PbZnTe2 (space group R3m), -1% biaxial strain in the (0001) plane by r²SCAN+D3(BJ) → volume 34.1 A^3/atom
Sc3HfCd4 (space group P4/mmm) by r²SCAN+SOC → volume 21.5 A^3/atom
MoNiAg2Al6 (space group Amm2), at 6 GPa by HSE06 → volume 14.4 A^3/atom
lithium metaarsenite (LiAsO2) (space group P2_1/c) by r²SCAN+rVV10 → volume 13.1 A^3/atom